With r²SCAN+rVV10, we obtain for La6Ge2SiTe3 (C2/m) a formation energy of -1.45 eV/atom.
Calculations on In3AuCa2 (Cm) with r²SCAN+SOC yield a formation energy of -0.66 eV/atom.